We ran DFT (r2SCAN) on ordered Zr₀.₅Ti₀.₅CoCuIn (space group P4̄m2, #115) (ε_biax = +0.8% in the (110) plane) and found that its lowest q = 0 optical phonon frequency ν_opt (minus sign if imaginary) is 65.78 1/cm.